* cubic vanadium germanide (V7Ge) (space group Pm-3): r²SCAN Drude plasma energy ħΩ_p 2.71 eV, square root of the mean-square Fermi velocity 1.99 ×10⁵ m/s, interconnect figure of merit ρλ 14.1 ×10⁻¹⁶ Ω m²
* tetragonal La-Sc-Rh-Ga compound La2ScRh4Ga3 (space group P-4m2): r²SCAN Drude plasma energy ħΩ_p 3.07 eV, square root of the mean-square Fermi velocity 3.33 ×10⁵ m/s, interconnect figure of merit ρλ 18.3 ×10⁻¹⁶ Ω m², smallest principal plasma frequency 2.92 eV, maximum Drude plasma frequency 3.36 eV, resistivity scaling figure of merit ρλ for the best axis 16.4 ×10⁻¹⁶ Ω m²
* monoclinic Y-Pt compound Y5Pt (space group C2/m): r²SCAN Drude plasma energy ħΩ_p 2.68 eV, square root of the mean-square Fermi velocity 3.38 ×10⁵ m/s, interconnect figure of merit ρλ 24.9 ×10⁻¹⁶ Ω m², smallest principal plasma frequency 2.38 eV, maximum Drude plasma frequency 3.12 eV, resistivity scaling figure of merit ρλ for the best axis 19.2 ×10⁻¹⁶ Ω m²
* monoclinic Pt-Ag-Au compound PtAgAu (space group C2/m): r²SCAN Drude plasma energy ħΩ_p 5.62 eV, square root of the mean-square Fermi velocity 7.07 ×10⁵ m/s, interconnect figure of merit ρλ 12.6 ×10⁻¹⁶ Ω m², smallest principal plasma frequency 4.94 eV, maximum Drude plasma frequency 6.17 eV, resistivity scaling figure of merit ρλ for the best axis 11.4 ×10⁻¹⁶ Ω m²
* orthorhombic Ca-Ni-In compound Ca2Ni2In (space group Immm): r²SCAN Drude plasma energy ħΩ_p 4.31 eV, square root of the mean-square Fermi velocity 4.67 ×10⁵ m/s, interconnect figure of merit ρλ 13.4 ×10⁻¹⁶ Ω m², smallest principal plasma frequency 3.50 eV, maximum Drude plasma frequency 5.54 eV, resistivity scaling figure of merit ρλ for the best axis 8.77 ×10⁻¹⁶ Ω m²
* monoclinic Sr-Ni-Sn compound Sr3Ni2Sn4 (space group C2/m): r²SCAN Drude plasma energy ħΩ_p 2.96 eV, square root of the mean-square Fermi velocity 3.94 ×10⁵ m/s, interconnect figure of merit ρλ 24.5 ×10⁻¹⁶ Ω m², smallest principal plasma frequency 2.05 eV, maximum Drude plasma frequency 3.62 eV, resistivity scaling figure of merit ρλ for the best axis 16.3 ×10⁻¹⁶ Ω m²
* Ti2Mn2Fe2GeSi (space group P-4m2): r²SCAN Drude plasma energy ħΩ_p 2.92 eV, square root of the mean-square Fermi velocity 2.78 ×10⁵ m/s, interconnect figure of merit ρλ 17.4 ×10⁻¹⁶ Ω m², smallest principal plasma frequency 2.73 eV, maximum Drude plasma frequency 3.00 eV, resistivity scaling figure of merit ρλ for the best axis 16.9 ×10⁻¹⁶ Ω m²
* rhombohedral barium hafnium sulfide (BaHf4S8) (space group R-3m): r²SCAN+rVV10 Drude plasma energy ħΩ_p 2.88 eV, square root of the mean-square Fermi velocity 5.08 ×10⁵ m/s, interconnect figure of merit ρλ 30.8 ×10⁻¹⁶ Ω m², smallest principal plasma frequency 0.76 eV, maximum Drude plasma frequency 3.49 eV, resistivity scaling figure of merit ρλ for the best axis 21.1 ×10⁻¹⁶ Ω m²
* cubic manganese iridium germanide (Mn3IrGe) (space group P213): r²SCAN Drude plasma energy ħΩ_p 1.98 eV, square root of the mean-square Fermi velocity 2.17 ×10⁵ m/s, interconnect figure of merit ρλ 30.1 ×10⁻¹⁶ Ω m², charge-current spin polarization P_j 15 %
* hexagonal zirconium iron phosphide (Zr2Fe12P7) (space group P-6): r²SCAN Drude plasma energy ħΩ_p 1.07 eV, square root of the mean-square Fermi velocity 1.41 ×10⁵ m/s, interconnect figure of merit ρλ 72.8 ×10⁻¹⁶ Ω m², smallest principal plasma frequency 0.38 eV, maximum Drude plasma frequency 1.78 eV, resistivity scaling figure of merit ρλ for the best axis 28.6 ×10⁻¹⁶ Ω m²
* Ca6AgIn2 (space group P-3m1): r²SCAN Drude plasma energy ħΩ_p 1.26 eV, square root of the mean-square Fermi velocity 3.21 ×10⁵ m/s, interconnect figure of merit ρλ 111 ×10⁻¹⁶ Ω m², smallest principal plasma frequency 1.21 eV, maximum Drude plasma frequency 1.34 eV, resistivity scaling figure of merit ρλ for the best axis 101 ×10⁻¹⁶ Ω m²
* Ag6MnBr12 (space group R-3): r²SCAN+U+rVV10 Drude plasma energy ħΩ_p 1.21 eV, square root of the mean-square Fermi velocity 1.56 ×10⁵ m/s, interconnect figure of merit ρλ 56.2 ×10⁻¹⁶ Ω m², smallest principal plasma frequency 0.73 eV, maximum Drude plasma frequency 1.39 eV, resistivity scaling figure of merit ρλ for the best axis 44.2 ×10⁻¹⁶ Ω m²
* orthorhombic Y-Cu-Sn compound Y2CuSn (space group Amm2): r²SCAN Drude plasma energy ħΩ_p 2.47 eV, square root of the mean-square Fermi velocity 3.49 ×10⁵ m/s, interconnect figure of merit ρλ 29.6 ×10⁻¹⁶ Ω m², smallest principal plasma frequency 1.84 eV, maximum Drude plasma frequency 3.29 eV, resistivity scaling figure of merit ρλ for the best axis 16.9 ×10⁻¹⁶ Ω m²
* orthorhombic V-Ru-Zn compound V5Ru6Zn (space group Cmmm): r²SCAN Drude plasma energy ħΩ_p 3.37 eV, square root of the mean-square Fermi velocity 2.88 ×10⁵ m/s, interconnect figure of merit ρλ 14.0 ×10⁻¹⁶ Ω m², smallest principal plasma frequency 2.92 eV, maximum Drude plasma frequency 3.74 eV, resistivity scaling figure of merit ρλ for the best axis 11.2 ×10⁻¹⁶ Ω m²
* tetragonal Pd-Au-Zn compound Pd5AuZn4 (space group P4/mmm): r²SCAN Drude plasma energy ħΩ_p 6.73 eV, square root of the mean-square Fermi velocity 10.5 ×10⁵ m/s, interconnect figure of merit ρλ 12.0 ×10⁻¹⁶ Ω m², smallest principal plasma frequency 6.35 eV, maximum Drude plasma frequency 7.45 eV, resistivity scaling figure of merit ρλ for the best axis 10.2 ×10⁻¹⁶ Ω m²
* monoclinic calcium lanthanum yttrium antimonide (CaLa2YSb4) (space group P2/m): r²SCAN+rVV10 Drude plasma energy ħΩ_p 2.54 eV, square root of the mean-square Fermi velocity 4.08 ×10⁵ m/s, interconnect figure of merit ρλ 33.7 ×10⁻¹⁶ Ω m², smallest principal plasma frequency 2.40 eV, maximum Drude plasma frequency 2.65 eV, resistivity scaling figure of merit ρλ for the best axis 30.9 ×10⁻¹⁶ Ω m²